Calculated properties

HSE06 run on ordered Rb₀.₂Cs₀.₆K₀.₂F [#8] finished: unit cell volume = 503.6 Å³, number of atoms in the cell = 20, volume per atom = 25.18 Å³
r²SCAN run on D019 WCo3 [P63/mmc] finished: unit cell volume (Z = 2) = 92.00 Å³
PBE run on Nb4NiB4 [Immm] finished: unit cell volume = 205.7 Å³, number of formula units Z = 2, volume per atom = 11.43 Å³
PET-MAD-S 1.6 (machine-learned potential) run on silver silicide (Ag₃Si) [#25] finished: unit cell volume (4 atoms) = 66.67 Å³
PBE run on intermetallic TiFeRh₂ [#225] finished: volume of the conventional unit cell (Z = 4) = 226.4 Å³
PET-MAD-S 1.6 (machine-learned potential) run on Al5P2Sb2As [P1] finished: cell volume V = 242.8 Å³, number of formula units Z = 1
r2SCAN+rVV10 run on chromium molybdenum oxide (CrMoO₆) [#5] finished: unit cell volume (Z = 2) = 203.0 Å³, volume per atom = 12.69 Å³
r²SCAN run on cesium silver gold oxide (Cs₂AgAuO₂) [#69] finished: cell volume (Z = 8) = 1302 Å³
LDA run on Hf2SiN4 [Pm] finished: volume of the unit cell (14 atoms) = 194.6 Å³
PBE run on intermetallic MnCd [#221] finished: cell volume = 35.48 Å³, number of atoms in the cell = 2
r²SCAN run on 2H-PbI2 [P-3m1] finished: unit cell volume = 135.6 Å³, number of formula units Z = 1
r²SCAN run on ordered Ba₀.₂₅Sr₀.₇₅Si₂ [#155] finished: conventional cell volume (hexagonal axes, 36 atoms) = 859.2 Å³